Simulation summary

* ordered In0.25Ga0.75As (Pm, #6): DFT-PBEsol volume of the conventional unit cell 191.9 Å³, number of atoms in the cell 8
* RhFe2Ba3O9 (P-3m1, #164): r2SCAN+U unit cell volume 195.9 Å³, number of atoms in the cell 15
* Np2O3Cl4 (P-1, #2): r2SCAN+rVV10 conventional cell volume (9 atoms) 189.9 Å³
* vacancy-ordered double perovskite SnCs2Br6 (Fm-3m, #225): DFT-PBEsol volume of the conventional unit cell (Z = 4) 1262 Å³